First-principles data

Compound; Space group; Case; Theory; Remark; Result
Co5Ge; Amm2; -; PBEsol+DMFT; -; electronic specific heat coefficient 69.66 mJ/(mol K²)
ZnTi6N4; Cmcm; -; r2SCAN, harmonic, at constant volume; -; r2SCAN harmonic phonon heat capacity at 298 K 211 J/(mol K)
monoclinic Sc-Pd-Ga compound ScPd₆Ga₂; C2/m, No. 12; -; r2SCAN meta-GGA; -; "E_hull 83 meV atom⁻¹; cohesion energy 4.48 eV per atom; D(EF) 0.39 per eV per atom; unrenormalized Sommerfeld coefficient γ0 8.19 mJ/(mol K²); mass per unit volume 9.91 g/cm3"
orthorhombic ScAgSi (scandium silver silicide); Pnma, No. 62; -; r2SCAN meta-GGA; -; "E_hull 29 meV atom⁻¹; cohesion energy 4.41 eV per atom; D(EF) 0.12 per eV per atom; unrenormalized Sommerfeld coefficient γ0 0.87 mJ/(mol K²); mass per unit volume 5.66 g/cm3"
tetragonal Nb-Rh-Al compound NbRh₂Al; P4/mmm, No. 123; -; PBEsol+DMFT; -; electronic specific heat coefficient 5.560 mJ/(mol K²)
amorphous Si–C–N (10 at.% Si, 83 at.% C and 7 at.% N, density 3.096 g/cm³); -; -; r2SCAN+rVV10; "a learned potential made the glass; the glass is under strong stress"; "vibrational entropy S_vib at 300 K 0.649 k_B per atom; zero-point energy (ZPE) 156 meV atom⁻¹"
HfMn₂P₂ (hafnium manganese phosphide); -; thin (100)-oriented layer, with a thickness of about 8 Å, orientation given in the ordered crystal's own axes; PBEsol+DMFT; -; electronic specific heat coefficient 43.185 mJ/(mol K²)
tetragonal Fe₂C (iron carbide); I4/mcm, No. 140; pressure: 8 GPa; PBEsol+DMFT; -; electronic specific heat coefficient 31.17 mJ/(mol K²)
orthorhombic Ca₅Zn₂N (calcium zinc nitride); Pnma, No. 62; -; r2SCAN meta-GGA; -; "E_hull 67 meV atom⁻¹; cohesion energy 2.66 eV per atom; D(EF) 0.43 per eV per atom; unrenormalized Sommerfeld coefficient γ0 8.16 mJ/(mol K²); mass per unit volume 2.74 g/cm3"
monoclinic MnRuP₄ (manganese ruthenium phosphide); P2/m, No. 10; at the lattice parameters of MnRuAs₄; PBEsol+DMFT; -; electronic specific heat coefficient 38.874 mJ/(mol K²)
rhombohedral Sr₂Pt₆GaB (strontium platinum gallium boride); R3̄m, No. 166; -; r2SCAN meta-GGA; -; "E_hull 41 meV atom⁻¹; cohesion energy 5.46 eV per atom; D(EF) 0.33 per eV per atom; unrenormalized Sommerfeld coefficient γ0 7.8 mJ/(mol K²); mass per unit volume 12.82 g/cm3; ΔHf (incl. SOC) -0.749 eV per atom"
monoclinic Ca₂Mn₃O₈ (calcium manganese oxide); C2/m, No. 12; -; r2SCAN+U; -; "lattice vibrational entropy at 50 K 6 J/(mol K); lattice vibrational entropy at 100 K 32 J/(mol K); lattice vibrational entropy at 200 K 116 J/(mol K); lattice vibrational entropy at 298 K 198 J/(mol K); lattice vibrational entropy at 600 K 387 J/(mol K); lattice vibrational entropy at 1000 K 543 J/(mol K)"
orthorhombic KFeUSe₃ (potassium iron uranium selenide); Cmcm, No. 63; -; r2SCAN+rVV10; -; "cohesion energy 4.57 eV per atom; D(EF) 0.33 per eV per atom; unrenormalized Sommerfeld coefficient γ0 4.62 mJ/(mol K²); mass per unit volume 5.99 g/cm3; ΔHf (incl. SOC) -1.233 eV per atom"
orthorhombic Ti-W compound TiW; Pmma, No. 51; -; r2SCAN meta-GGA; -; "E_hull 69 meV atom⁻¹; cohesion energy 6.31 eV per atom; D(EF) 1.09 per eV per atom; unrenormalized Sommerfeld coefficient γ0 5.14 mJ/(mol K²); mass per unit volume 11.84 g/cm3; ΔHf (incl. SOC) 0.027 eV per atom"
orthorhombic RbYbInTe₃ (rubidium ytterbium indium telluride); Cmcm, No. 63; -; r2SCAN+rVV10; -; "E_hull 40 meV atom⁻¹; cohesion energy 3.38 eV per atom; D(EF) 0.54 per eV per atom; unrenormalized Sommerfeld coefficient γ0 7.68 mJ/(mol K²); mass per unit volume 5.75 g/cm3; ΔHf (incl. SOC) -1.160 eV per atom"
orthorhombic Y-Cu-Ag compound Y₆Cu₅Ag; Cmmm, No. 65; -; r2SCAN meta-GGA; -; "E_hull 24 meV atom⁻¹; cohesion energy 4.15 eV per atom; D(EF) 0.54 per eV per atom; unrenormalized Sommerfeld coefficient γ0 15.2 mJ/(mol K²); mass per unit volume 6.23 g/cm3"